First-principles data

Ni (001) deposited on Si-ended La2SiO5 (010) (X1 oxyorthosilicate type) | r²SCAN+rVV10 with HSE06 band edges | E_c − E_F at the interface 2.34 eV